hexagonal Rb₃Nb₂Br₉ in P6₃/mmc, no. 194 by r2SCAN+rVV10 → E(VB) − E(VB−1) in the spin channel of the valence-band maximum 0.00 eV
orthorhombic BaHo₂NiO₅ in Immm, no. 71 by r2SCAN+U → E(VB) − E(VB−1) in the spin channel of the valence-band maximum 0.36 eV